HSE06 predicts that Sc on Si's site next to vanadium (V, which isn't a vacancy) on Si's site in 4H-SiC (P63mc) has a transition level above valence band (+1/0) of 0.05 eV, a transition level below conduction band (+1/0) of 3.09 eV, a transition level above valence band (0/-1) of 1.63 eV, a transition level below conduction band (0/-1) of 1.51 eV, a transition level above valence band (-1/-2) of 2.71 eV and a transition level below conduction band (-1/-2) of 0.43 eV. HSEsol gives the (110) LaMg8 surface (I4/mmm, tetragonal) (film thickness 20.3 Å) a density of states within about 0.2 eV of the Fermi level of 0.444 states/eV per atom. r2SCAN gives CsTcO4NCl (P2_12_12_1, orthorhombic) a formation energy of -0.82 eV/atom. r2SCAN gives Mg12Sr (I4/mmm, tetragonal) a reflectance (450 nm) of 85 %, a reflectance (550 nm) of 85 %, a reflectance (633 nm) of 84 % and a reflectance (650 nm) of 84 %.